Computed values

DFT (LDA) predicts that the Ga5Mg(100) surface (C2/m) (9.1 Å thin film) has an E_vac − E_F of 4.2 eV.

DFT-r2SCAN gives the Au2Os2TaTi2(001) surface (I4/mmm) an E_vac − E_F of 5.0 eV.

HISS predicts that the Sc6S5(110) surface (C2/m) (15.5 Å thin film) has an E_vac − E_F of 2.9 eV.

DFT-r2SCAN gives the (114) surface of RbIn4 (I4/mmm) an E_vac − E_F of 3.3 eV.

DFT-r2SCAN gives the (011) surface of Tb2Ni2Zn (Immm) (ending in Tb over Ni) an E_vac − E_F of 2.9 eV.

DFT-r2SCAN gives the (001) surface of Ta11Ru6Hg2 (I4/mmm) an E_vac − E_F of 3.9 eV.

DFT-r2SCAN gives the Zn5Sc4Y(110) surface (P4/mmm) (Zn5Sc4Y termination above Zn5Sc4Y) an E_vac − E_F of 3.8 eV.

DFT-r2SCAN predicts that the Al4W2Ca(321) surface (I4/mmm) has an E_vac − E_F of 3.8 eV.

DFT-r2SCAN predicts that the Cd5Ca2(120) surface (Ibam) has an E_vac − E_F of 3.5 eV.

DFT-r2SCAN predicts that the GaMoTaTi(100) surface (P4mm) (a half-occupied layer of MoGa termination above TiTa) has an E_vac − E_F of 3.9 eV.

DFT-HSE06 gives the (11-20) surface of VMo2CrN4 (P3m1) (4.2 Å film) an E_vac − E_F of 4.1 eV.

DFT-r2SCAN predicts that the (10-10) surface of LaRhIn (P-62m) (13.1 Å film) has an E_vac − E_F of 2.8 eV.

DFT-r2SCAN predicts that the InHf(01-12) surface (R-3m) has an E_vac − E_F of 4.2 eV.

r²SCAN+rVV10 predicts that the (0001) surface of Bi10Se3 (R-3m) (ending in Bi over Bi, Bi, Bi, Bi, Bi and Bi) has an E_vac − E_F of 4.0 eV.

DFT-r2SCAN predicts that the Ni2LaSi2(103) surface (I4/mmm) (Ni termination above Si) has an E_vac − E_F of 3.6 eV.

HSE12s gives the Al2CuRu3(10-10) surface (P-3m1) (7.3 Å thin film) an E_vac − E_F of 4.9 eV.